RbNa2BO3 (space group Pmmn, no. 59), Pr_Na defect
functional: r2SCAN with HSE06 band edges
remark: further charges may be stable; 4f levels left out
ε(2+/+) − Ev: 3.56 eV
Ec − ε(2+/+): 1.29 eV
ε(+/0) − Ev: 4.65 eV

Sr2PdSn2 (space group C2/m, no. 12)
functional: DFT (r2SCAN)
N_4d(EF) of Sr in states/(eV·Sr atom): 0.37
N_4d(EF) of Pd in states/(eV·Pd atom): 0.28
N_5s(EF) of Sn in states/(eV·Sn atom): 0.027
N_5p(EF) of Sn in states/(eV·Sn atom): 0.58

SrP (space group P-6m2, no. 187)
functional: WC
calculated min. direct gap: 0.933 eV

Ta2MoIr (space group P4/mmm, no. 123)
functional: DFT (r2SCAN)
absorption cross section per particle volume (C_abs/V) for a small sphere immersed in water, 400 to 700 nm: 9.2 μm²/μm³
absorption cross section per particle volume (C_abs/V) for a small sphere immersed in water, 700 to 1350 nm: 3.8 μm²/μm³

Mg4Cu3In (space group P4/mmm)
functional: DFT (r2SCAN)
ρ: 4.952 g/cc
average nearest-neighbor distance ⟨dNN⟩: 2.758 Å
a-axis lattice constant: 4.443 Å
c-axis lattice parameter: 6.839 Å
first-shell ⟨d⟩ at the Cu site: 2.866 Å

NbB3 (space group C2/c)
functional: DFT-PBEsol
electron-phonon coupling strength: 0.40
Σλ_ν/λ for the three lowest phonon branches (ν = 1–3): 17 %
critical temperature for superconductivity: 0.73 K
anisotropic Tc: 0.79 K
superconducting transition temperature from the McMillan formula: 0.87 K
superconducting transition temperature from the Allen–Dynes formula: 0.88 K

HfZn2Ga2 (space group Cmcm)
functional: DFT (r2SCAN)
average QTAIM charge of Hf: 1.33 e
average QTAIM charge of Zn: -0.17 e
average QTAIM charge of Ga: -0.50 e

Sr2Pt2Cu (space group Immm, no. 71)
functional: Eliashberg theory (on r2SCAN's linear response, with PBEsol's spin-orbit correction)
Sommerfeld coefficient γ (r2SCAN, SOC-corrected where applicable): 4.81 mJ/(mol K²)
anisotropic Eliashberg Tc with the r2SCAN functional (incl. SOC correction, if any): 0.0 K
electron-phonon coupling constant: 0.22
superconducting critical temperature Tc from the isotropic Eliashberg equations: 0.0 K
λ⟨ω²⟩ (r2SCAN, with any SOC correction): 28 meV²
logarithmic average phonon frequency ω_log in r2SCAN, including any spin-orbit correction: 10.0 meV

Ca2Mg15In2 (space group R-3m)
functional: DFT (r2SCAN)
mean Bader atomic volume of calcium: 18.2 Å3
mean Bader atomic volume of magnesium: 15.1 Å3
mean Bader atomic volume of indium: 42.7 Å3

NaTa2Se4 (space group Imm2, no. 44)
functional: DFT (r2SCAN)
ρ: 7.22 g/cc
decomposition energy ΔEd (compound minus competing phases): 0 meV atom⁻¹
cohesive energy Ec: 4.93 eV atom⁻¹
DOS at the Fermi level: 0.45 per eV per atom

SrAu2GeSn (space group Imm2, no. 44)
functional: PET-OMat-S (machine-learned potential)
lowest optical phonon frequency at Γ (imaginary shown as negative): 27.65 1/cm

Mg5MnSe6 (space group C2/m, no. 12)
functional: DFT (r2SCAN)
single-crystal elastic constant C11: 128 GPa
single-crystal elastic constant C12: 37.2 GPa
single-crystal elastic constant C13: 36.2 GPa
single-crystal elastic constant C22: 128 GPa
single-crystal elastic constant C23: 36.2 GPa
single-crystal elastic constant C33: 129 GPa

AuPbBi (space group P3m1, no. 156), keeping the AuSnBi lattice
functional: hybrid DFT (HSE06)
calculated energy gap: 0.00 eV

Zn2GeS4 (space group I-42m, no. 121)
functional: r2SCAN+rVV10
κL along a at 300 K (BTE, r2SCAN): 10.05 W m-1 K-1
κL along b at 300 K (r2SCAN, phonon BTE): 10.05 W m-1 K-1
κph ∥ c (300 K, BTE, r2SCAN): 16.76 W m-1 K-1
mean free path above which phonons carry half of the heat at 300 K (Boltzmann transport, r²SCAN): 147.4 nm
average lattice thermal conductivity κL at 300 K without isotope scattering (Boltzmann transport equation, r2SCAN): 12.86 W m-1 K-1
four-phonon scattering rate of heat-carrying phonons normalized to their total rate at 300 K (Boltzmann equation, r2SCAN functional): 9.6 %

Mg3AsP (space group P21/m, no. 11)
functional: r2SCAN+rVV10
hull distance: 100 meV atom⁻¹
cohesive energy Ec: 3.11 eV atom⁻¹
ρ: 2.44 g/cc

ScInCrCl6 (space group C2, no. 5)
functional: r2SCAN+U+rVV10
volume: 27.6 Å³/atom

La4IrSb (space group P21/m, no. 11)
functional: DFT (r2SCAN)
La–Ir nearest-neighbor distance: 2.85 Å
La–Sb nearest-neighbor distance: 3.33 Å

P6/mmm YCu5(11-21) on R-3m RbTbSe2(10-14)
functional: r2SCAN+rVV10
shortest nearest-neighbor distance across the interface: 2.47 Å
interface dipole potential: 1.24 eV

K3Cu2PuCl9 (space group C2/m, no. 12)
functional: r2SCAN+rVV10
local magnetic moment on Cu: -0.28 μB
local magnetic moment on Pu: 4.48 μB

Ba3Sc2TeO9 (space group P63mc)
functional: DFT (r2SCAN)
refractive index for light polarized perpendicular to the c axis: 1.996
refractive index nc (E ∥ c): 1.984

clinoenstatite-type MgGeO3
functional: DFT (r2SCAN)
mean Bader atomic volume of magnesium: 4.7 Å3
mean Bader atomic volume of germanium: 7.7 Å3
mean Bader atomic volume of oxygen: 14.0 Å3

Sc2Rh3In (space group P4/mmm)
functional: DFT (r2SCAN)
3d orbital population per Sc atom (occupied states): 1.7
occupied Sc 3d band center relative to the Fermi level: -2.64 eV
4d orbital population per Rh atom (occupied states): 8.5
occupied Rh 4d band center relative to the Fermi level: -2.74 eV
5s orbital population per In atom (occupied states): 1.0
occupied In 5s band center relative to the Fermi level: -6.82 eV

La8AgAu2 (space group C2/m, no. 12)
functional: DFT (r2SCAN)
single-crystal elastic constant C11: 63.1 GPa
single-crystal elastic constant C12: 20.8 GPa
single-crystal elastic constant C13: 26.9 GPa
single-crystal elastic constant C22: 55.9 GPa
single-crystal elastic constant C23: 31.9 GPa
single-crystal elastic constant C33: 48.8 GPa

Ta2CrIr (space group P4/mmm), at 4 GPa
functional: HSEsol
lowest optical phonon frequency at Γ (imaginary shown as negative): 116.1 1/cm